First-principles data

[DFT-r2SCAN] SrHfO3 (R-3c) (remark: has imaginary modes; without LO-TO splitting): top zone-centre optical mode = 825 1/cm
[DFT-r2SCAN] Cs2Cu3ZrF12 (P2_1/m): energy above the convex hull = 0.0 meV atom⁻¹, cohesive energy = 4.39 eV/atom, D_calc = 4.54 g/cm³